Simulation summary

According to r2SCAN+U, Ba4Mn3TiO12 (space group R-3m) has an average on-site force constant of Ba of 113 N/m, an average on-site force constant of Mn of 438 N/m, an average on-site force constant of Ti of 255 N/m and an average on-site force constant of O of 179 N/m.
At the PET-OMat-S (machine-learned potential) level, HfPtNiZn (space group F-43m) (+2% equibiaxial strain in (111)) shows a volume per atom of 15.7 Å^3/atom.